Formula	Symmetry	Theory	Permittivity at 633 nm (ε1)	Permittivity at 633 nm (ε2)
Ag2PtPd3	#11	r2SCAN meta-GGA	-11	18
Ir3TaLa2	#166	r2SCAN meta-GGA	6.8	23